DFT results

Ga<sub>5</sub>PtLa<sub>3</sub>O<sub>14</sub> [No. 150] / r²SCAN / field gradient Vzz (La): -9.97 ×10²¹ V/m² / field gradient's asymmetry (La): 0.80 / quadrupole coupling size (La): 49.7 MHz / highest NQR line (La): 9.91 MHz
NiScY<sub>2</sub> [No. 62] / r²SCAN / field gradient Vzz (Y): -5.45 ×10²¹ V/m² / field gradient's asymmetry (Y): 0.21 / field gradient Vzz (Sc): -2.64 ×10²¹ V/m² / field gradient's asymmetry (Sc): 0.19 / quadrupole coupling size (Sc): 14.0 MHz / highest NQR line (Sc): 3.00 MHz
OsHg<sub>2</sub>NaO<sub>4</sub> [No. 119] / r²SCAN+rVV10 / field gradient Vzz (Na): 1.39 ×10²¹ V/m² / field gradient's asymmetry (Na): 0.00 / quadrupole coupling size (Na): 3.49 MHz / highest NQR line (Na): 1.74 MHz / field gradient Vzz (O): -6.82 ×10²¹ V/m² / field gradient's asymmetry (O): 0.87
C15 CaPt2 [Fd-3m] / r²SCAN / field gradient Vzz (Ca): 0.00 ×10²¹ V/m²
Bi<sub>2</sub>YLa [No. 166] / r²SCAN+rVV10 / field gradient Vzz (La): 0.61 ×10²¹ V/m² / field gradient's asymmetry (La): 0.00 / quadrupole coupling size (La): 3.03 MHz / highest NQR line (La): 0.649 MHz / field gradient Vzz (Y): -0.20 ×10²¹ V/m² / field gradient's asymmetry (Y): 0.00
AlV<sub>3</sub>N [No. 63] / r²SCAN / field gradient Vzz (Al): 2.30 ×10²¹ V/m² / field gradient's asymmetry (Al): 0.37 / quadrupole coupling size (Al): 8.16 MHz / highest NQR line (Al): 2.38 MHz / field gradient Vzz (N): 0.41 ×10²¹ V/m² / field gradient's asymmetry (N): 0.85
Ga<sub>5</sub>Ni<sub>2</sub>Y<sub>4</sub> [No. 10] / r²SCAN / field gradient Vzz (Ni): 7.34 ×10²¹ V/m² / field gradient's asymmetry (Ni): 0.27 / quadrupole coupling size (Ni): 28.7 MHz / highest NQR line (Ni): 14.5 MHz
BaPd2SnAs [I4/mmm] / r²SCAN / field gradient Vzz (Ba): 1.17 ×10²¹ V/m² / field gradient's asymmetry (Ba): 0.00 / quadrupole coupling size (Ba): 6.70 MHz / highest NQR line (Ba): 3.35 MHz / field gradient Vzz (Sn): -15.2 ×10²¹ V/m² / field gradient's asymmetry (Sn): 0.00
IrLaSi [No. 14] / r²SCAN / field gradient Vzz (La): -3.52 ×10²¹ V/m² / field gradient's asymmetry (La): 0.97 / quadrupole coupling size (La): 17.5 MHz / highest NQR line (La): 3.38 MHz / field gradient Vzz (Si): -4.49 ×10²¹ V/m² / field gradient's asymmetry (Si): 0.84
ScTi4Pt5 [P4/mmm] / r²SCAN / field gradient Vzz (Sc): -3.05 ×10²¹ V/m² / field gradient's asymmetry (Sc): 0.00 / quadrupole coupling size (Sc): 16.3 MHz / highest NQR line (Sc): 3.48 MHz
PaY<sub>2</sub>K<sub>2</sub>Se<sub>6</sub> [No. 12] / r²SCAN+rVV10 / field gradient Vzz (K): -1.25 ×10²¹ V/m² / field gradient's asymmetry (K): 0.06 / quadrupole coupling size (K): 1.83 MHz / highest NQR line (K): 0.913 MHz / field gradient Vzz (Y): 1.41 ×10²¹ V/m² / field gradient's asymmetry (Y): 0.27
Os<sub>2</sub>LaB<sub>2</sub> [No. 70] / r²SCAN / field gradient Vzz (La): 4.71 ×10²¹ V/m² / quadrupole coupling size (La): 23.5 MHz / highest NQR line (La): 5.01 MHz / field gradient Vzz (B): -1.23 ×10²¹ V/m² / field gradient's asymmetry (B): 0.78